{"formula": "Ga7N3Sb2As2", "sg": "P1", "xc": "HSE06", "mean distance from Sb to its 4 nearest neighbours [Å]": 2.585}
{"formula": "RhCu", "sg": "P4/mmm", "xc": "PBEsol+DMFT", "largest lasting moment of a d shell in the paramagnet [μB]": 0.304, "largest instantaneous moment of a d shell [μB]": 1.267, "mass enhancement of the quasiparticles": 1.382}
{"formula": "Ge5C3", "sg": "R3m", "case": "using the Si5C3 cell parameters", "xc": "PBEsol", "lowest optical phonon at the zone centre (negative if imaginary) [cm⁻¹]": -45.50}
{"formula": "ZnGaIO6", "sg": "P321", "xc": "HSE06", "calculated band gap [eV]": 3.04}
{"formula": "Nb2SnC MAX phase", "xc": "vdW-DF-cx", "volume [Å³/atom]": 15.6}
{"formula": "Na2In2S3Te", "sg": "C2", "xc": "PBEsol", "lowest optical phonon at the zone centre (negative if imaginary) [cm⁻¹]": 53.82, "mean electronic relative permittivity": 5.216, "long-wavelength refractive index (mean over directions)": 2.284}
{"formula": "ordered AgInTe1.5Se0.5", "sg": "C2", "xc": "r2SCAN+rVV10", "lattice thermal conductivity along a at 300 K by the Boltzmann equation in r2SCAN [W/(m K)]": 1.16, "lattice thermal conductivity along b at 300 K by the Boltzmann equation in r2SCAN [W/(m K)]": 1.07, "lattice thermal conductivity along c at 300 K by the Boltzmann equation in r2SCAN [W/(m K)]": 1.11, "free path beyond which half of the heat is carried at 300 K by the Boltzmann equation in r2SCAN [nm]": 51.2, "mean lattice thermal conductivity with one isotope of each element at 300 K by the Boltzmann equation in r2SCAN [W/(m K)]": 1.11, "share of the heat-carrying phonons' scattering that is by four-phonon collisions at 300 K by the Boltzmann equation in r2SCAN [%]": 29.2}
{"formula": "TlAg2ReBr8", "sg": "P2/m", "xc": "r2SCAN+rVV10", "Neel temperature [K]": 203, "mean field temperature [K]": 308, "Curie Weiss temperature [K]": 64, "magnon bandwidth [meV]": 119}
{"formula": "S", "sg": "Pnnm", "xc": "r2SCAN+D3(BJ)", "mean electron mass [m_e]": 0.90}
{"formula": "Mg3RuRh2In3", "sg": "P-62m", "xc": "r²SCAN", "interband ε2 (0.5 eV)": 96, "interband ε2 (0.75 eV)": 59, "interband ε2 (1 eV)": 35, "interband ε2 (1.25 eV)": 22, "interband ε2 (1.5 eV)": 16, "interband ε2 (2 eV)": 16}
{"formula": "MgGeN2", "sg": "I-42d", "xc": "PBEsol", "static permittivity": 9.3}
{"formula": "MgZn3S4", "sg": "P-43m", "xc": "HISS+SOC", "volume [Å³/atom]": 20.3}
{"formula": "Mn3As2", "sg": "Cmc2_1", "xc": "r²SCAN", "remark": "metallic, and in good metals electrons carry most of the heat", "bulk over shear modulus": 1.84, "longitudinal sound speed [km/s]": 4.13, "transverse sound speed [km/s]": 2.32, "mean sound speed [km/s]": 2.58, "Debye temperature [K]": 297, "minimum lattice thermal conductivity [W/(m K)]": 0.73}
{"formula": "Mn2Ru3Ga", "sg": "Cmmm", "xc": "r²SCAN", "remark": "metallic, and in good metals electrons carry most of the heat", "bulk over shear modulus": 1.88, "longitudinal sound speed [km/s]": 6.05, "transverse sound speed [km/s]": 3.37, "mean sound speed [km/s]": 3.76, "Debye temperature [K]": 471, "minimum lattice thermal conductivity [W/(m K)]": 1.3}
{"formula": "TaCo3Zn2", "sg": "P4/mmm", "xc": "HSE06", "remark": "doubtful: the cell isn't fully relaxed", "lowest optical phonon at the zone centre (negative if imaginary) [cm⁻¹]": -186.7}
{"formula": "YAlIrO6", "sg": "P-31c", "case": "for T = 300 K", "xc": "r²SCAN", "lattice thermal conductivity within one 100 nm grain (a) [W/(m K)]": 6.1, "lattice thermal conductivity within one 100 nm grain (b) [W/(m K)]": 6.1, "lattice thermal conductivity within one 100 nm grain (c) [W/(m K)]": 4.5}
{"formula": "Y8As3PTe4", "sg": "R-3m", "xc": "r2SCAN+rVV10", "states at the Fermi level [per eV per atom]": 0.40}
{"formula": "Rb3TlCl6", "sg": "P21/c", "xc": "r2SCAN+rVV10 and r2SCAN", "electron Frohlich coupling": 5.55, "hole Frohlich coupling": 10.0, "mean longitudinal polar phonon [meV]": 18}
{"formula": "monoclinic ZrO2", "sg": "P21/c", "case": "Si on Zr's site next to interstitial F", "xc": "PBE0", "remark": "some electrons of Si_Zr–F_i(-3) may be the host's own; Si_Zr–F_i can rearrange into a lower defect", "transition level above valence band (-1/-3) [eV]": 5.57}
{"formula": "AgZnGaS3", "sg": "Cm", "xc": "r²SCAN", "remark": "signs depend on the cell's orientation", "Pockels coefficient (r42) [pm/V]": 1.07, "Pockels coefficient (r23) [pm/V]": 0.66, "Pockels coefficient (r62) [pm/V]": -0.42, "Pockels coefficient (r21) [pm/V]": -0.30}
{"formula": "ordered Sc0.2Al0.8N", "sg": "I4/m", "xc": "HSE06", "lowest optical phonon at the zone centre (negative if imaginary) [cm⁻¹]": 298.0}
{"formula": "Mg6RhIr", "sg": "Pmm2", "xc": "r²SCAN", "volume [Å³/atom]": 17.2}
{"formula": "FeAlSi", "sg": "P4mm", "xc": "r²SCAN", "shear modulus [GPa]": 84, "Young's modulus [GPa]": 203}
{"formula": "PbSe", "sg": "P6_3/mmc", "measured": "PbSe (Fm-3m): refractive index = 4.6 (at 3000 nm); PbSe (NaCl type, Fm-3m): electronic permittivity = 22.9 (300 K)", "xc": "r2SCAN+rVV10 shifted to the HSE06 gap", "refractive index at long wavelengths": 3.21, "electronic permittivity": 10.3, "refractive index at 589 nm": 4.18, "birefringence at long wavelengths": 0.667, "birefringence at 589 nm": 1.645, "onset of direct absorption at 1 per μm [eV]": 1.63}